Calculated properties

Ba5Sb2O2 (P4/mmm, no. 123), holes
functional: HSE06 + spin-orbit coupling
Seebeck coefficient at 900 K (doping 1e+18 per cm³): 386 μV/K
Seebeck coefficient at 900 K (doping 1e+19 per cm³): 337 μV/K
Seebeck coefficient at 900 K (doping 1e+20 per cm³): 172 μV/K
Seebeck coefficient at 900 K (doping 1e+21 per cm³): 62 μV/K

Sc3CoCu2 (Cmmm, no. 65), neutral Sc vacancy defect (v_{Sc}) (14-fold site), 24-atom supercell, elemental reference states
functional: SevenNet-0 (machine-learned potential)
formation energy: 1.04 eV

NbMo2C2 (R-3m, no. 166)
functional: PBEsol
remark: without LO-TO splitting
highest zone-center phonon: 660 cm-1

Cd2Hg2ZnSTe4 (Cm, no. 8)
functional: HSE06
calculated band gap: 0.78 eV